Calculated properties

Within DFT (r2SCAN), AuCsF4 (Immm) is found to have a hydrostatic pressure coefficient of the energy gap of -118 meV/GPa, a calculated change in band gap per unit volumetric strain of 2.37 eV, a calculated derivative of the smallest direct gap with respect to ln V of 1.88 eV and a bulk modulus (K) of 20.1 GPa.
NaVOF4·H2O (Pna21) was studied in DFT (r2SCAN), where its hydrostatic pressure coefficient of the energy gap equals -46.5 meV/GPa, its calculated change in band gap per unit volumetric strain equals 0.92 eV, its calculated derivative of the smallest direct gap with respect to ln V equals 0.99 eV and its bulk modulus (K) equals 19.7 GPa.